RPA, on RPBE's structures run on RhPdB (space group P2_1/m), (1 0 -1) slab, sites: 1 finished: RPA adsorption energy of H = -0.62 eV